Calculated properties

SrGaSb in Pnma by r2SCAN+rVV10 => colour CIELAB (L*) 74, colour CIELAB (a*) -3, colour CIELAB (b*) -2, colour CIELAB (C*) 3
Zr2Pt2In in P42/mnm by r²SCAN => electrons per atom (filled shells, In 5p) 2.4, band centre from the Fermi level (filled shells, In 5p) -2.89 eV